Ca2CuRh (space group Amm2) by DFT-r2SCAN => zz component of the Rh electric-field-gradient tensor in its principal axis system 2.28 ×10²¹ V/m², rhodium electric field gradient (EFG) asymmetry parameter 0.22, zz component of the Cu electric-field-gradient tensor in its principal axis system -4.28 ×10²¹ V/m², copper electric field gradient (EFG) asymmetry parameter 0.73, magnitude of e²qQ/h at the Cu site 22.8 MHz, highest pure quadrupole resonance frequency of copper 12.3 MHz
AgF (space group Pm-3m), electrons by r2SCAN + spin-orbit coupling (remark: The undoped crystal's own electrons and holes change the coefficient by 10 μV/K or more up to 10¹⁹ per cm³ at 300 K, up to 10²⁰ at 600 K and up to 10²⁰ at 900 K, and the second set's often at heavier doping and lower temperature too. Those values hang on the overlap, and on giving electrons and holes the same relaxation time. r2SCAN can close a real gap. HSE06 gives these bands a gap of 1.18 eV) => thermoelectric power (TEP) at 600 K with doping of 1e+18 per cubic centimetre -34 μV/K, thermoelectric power (TEP) at 600 K with doping of 1e+19 per cubic centimetre -37 μV/K, thermoelectric power (TEP) at 600 K with doping of 1e+20 per cubic centimetre -55 μV/K
B2Ba2MnO6 (space group C2/m) by r2SCAN+U shifted to the HSE06 gap => refractive index (589 nm, nearly ⊥ ab plane) 1.78, index of refraction at 7° to the b-axis for a wavelength of 589 nm 1.86, n (λ = 589 nm, E at 10° to a) 1.87
Ba2Te3 (space group I4_1/amd) by DFT-HSE06 => theoretical bandgap energy 0.00 eV
Nb5Ti (space group Cmmm) by DFT-r2SCAN => 450 nm reflectance 55 %, 550 nm reflectance 52 %, 633 nm reflectance 56 %, 650 nm reflectance 58 %
CaFr2Te2 (space group Ibam) by DFT-r2SCAN (remark: without LO-TO splitting) => highest phonon wavenumber at q = 0 (without LO–TO splitting) 235 1/cm
Ra3SrSe4 (space group Cmmm), on the lattice of Ra3SrS4 by DFT-r2SCAN => total (electronic + ionic) dielectric constant 10.8
CdMg2O3 (space group Pmmm) by DFT-PBEsol (remark: without LO-TO splitting) => highest phonon wavenumber at q = 0 (without LO–TO splitting) 583 1/cm